| Crystal | Symmetry | System | Theory | Remark | Result |
|---|---|---|---|---|---|
| AgSbSr | No. 187 | at the lattice parameters of BaAgSb | HSEsol | - | calculated energy band gap 0.2 eV |
| Ac4N2SeTe2 | No. 12 | - | r2SCAN+rVV10 shifted to the HSE06 gap | - | refractive index for 589 nm light polarised parallel to the c-axis 2.86; n(589 nm) for E ⊥ bc 2.94; refractive index n_b at 589 nm 3.12 |
| C10H20N4O4S | No. 2 | - | r2SCAN+rVV10 | - | elastic stiffness constant C45 -17.6 GPa; elastic stiffness constant C46 -14.2 GPa; elastic stiffness constant C56 10.1 GPa |
| GeWO5 | P4/n | - | r2SCAN+U+rVV10 | - | bulk elastic modulus 70 GPa |
| CoAm2O4 | P-1 | - | HSE06 hybrid DFT | - | largest magnitude of the magnetisation integrated over one Am-centred atomic sphere 5.43 μ_B; largest magnitude of the magnetisation integrated over one Co-centred atomic sphere 2.50 μ_B; largest magnitude of the magnetisation integrated over one O-centred atomic sphere 0.14 μ_B |
| chalcopyrite As2SiZn | No. 122 | - | r2SCAN meta-GGA | signs depend on the cell's orientation | second-harmonic generation coefficient d14 90.1 pm/V |
| Co7Ni3(100) | No. 38 | terminated by Co3Ni2 over Co4Ni | r2SCAN meta-GGA | - | vacuum work function 4.6 eV |
| glassy SiYAlON (16 at.% Si, 11.4 at.% Y, 10.7 at.% Al, 55 at.% O and 6.8 at.% N) | - | - | a learned potential | - | density (d) 3.504 g/cc; atomic density (N) 77.264 atoms/nm³; mean cation coordination number 4.854 |
| cubic In2O3(110) with a rhombohedral B(11-20) overlayer | - | - | r2SCAN+rVV10 with HSE06 band edges | - | E_v(B) - E_v(In2O3) 2.80 eV; E_c(B) - E_c(In2O3) 2.25 eV |
| AuMn3N | No. 115 | - | DFT (PBEsol) | - | crystal density 10.73 g/cc; mean nearest-neighbor separation 2.079 angstrom; lattice parameter a 3.912 angstrom; length of lattice vector c 3.798 angstrom; average distance from the Au site to its 12 nearest neighbors 2.740 angstrom |
| CmP3O9·3H2O | No. 174 | - | r2SCAN meta-GGA | - | VB effective density of states at 300 K 2e+21 per cm³; energy separation to the next valence band of the same spin 0.00 eV; energy distance to the opposite-spin VBM 0.52 eV |
| Be5Au on AlGaSb2(110) | - | - | r2SCAN with HSE06 band edges | this method failed its lab check | Schottky barrier Φ_n 0.33 eV; Schottky barrier Φ_p 0.52 eV |